Computed values

Formula; Symmetry; Functional; Remark; Net magnetic moment [μB per formula unit]
LiMn2FeO4; Pmn21; hybrid DFT (HSE06); -; 5.00
Rh3Al5; Cmmm; DFT (r2SCAN); -; 0.00
DyNiSb2; P4/nmm; DFT (r2SCAN); 4f moments left out; 0.00
PbTi2SnO6; R3; r2SCAN+rVV10; -; 0.00
Ca2MgIr2; Immm; DFT (r2SCAN); -; 0.54
Na3SeF; Pm-3m; DFT (r2SCAN); -; 0.00
CoAl; R-3m; DFT (PBE); another spin order may be lower; 0.73
Sm2PdO4; Cmce; DFT (r2SCAN); 4f moments left out; 0.00
Fe2S3N; Cc; DFT (r2SCAN); another spin order may be lower; 0.98
SiSeF8; F-43m; r2SCAN+rVV10; -; 0.00
Sc4Hf3O12; R3; DFT (r2SCAN); -; 0.00
LiNdCd2; Fm-3m; DFT (r2SCAN); 4f moments left out; 0.00
Yb2CoNi3Si4; C222; DFT (r2SCAN); "4f moments left out; another spin order may be lower"; 1.24
Bi2NiHfO6; P21/c; r2SCAN+U+rVV10; -; 0.00
CuSiO3; R-3; hybrid DFT (HSE06); other calculations of this phase find no net moment; 1.0
CaMnO2; P21/m; r2SCAN+U; -; 0.00
AuCo4In3; P-6m2; DFT (r2SCAN); another spin order may be lower; 7.67
MnSe; I-4m2; TPSS; -; 0.00
LiZnN; P63/mmc; DFT (r2SCAN); -; 0.00
MnFeNi; I4mm; DFT (PBEsol); "doubtful; another spin order may be lower"; 0.53
double perovskite Sr2CaIrO6; -; DFT (r2SCAN); -; 0.00
LaSi3N5; P212121; DFT (r2SCAN); -; 0.00
NaCuO2; C2/m; r2SCAN+rVV10; -; 0.00
Cr3Pd12Ag; P4/mmm; DFT (r2SCAN); -; 0.00